{"formula": "Zn2HgBiI3", "sg": "Pm, monoclinic", "xc": "PBEsol", "conventional cell volume (7 atoms) [Å³]": 269.2}